formula  symmetry  theory  result
cubic PtCuAl  F-43m  PET-OMat-S (machine-learned potential)  unit cell volume 201.2 Å³; number of formula units Z 4
orthorhombic mercury(II) metavanadate  Pbcn  r2SCAN+U  cell volume V (36 atoms) 409.7 Å³
rhombohedral palladium disulfide  R-3m  r2SCAN+rVV10  unit-cell volume (hexagonal axes) 175.8 Å³; number of formula units Z 3
tetragonal ordered In0.5Ga0.5Bi  P-4m2  r²SCAN  cell volume (4 atoms) 141.1 Å³; volume per atom 35.26 Å³